DFT results

r²SCAN gives PdNbTa (space group P4/nmm) (ε_biax = -1.5% in the (001) plane) a strain perpendicular to the (001) plane of 1.688 %.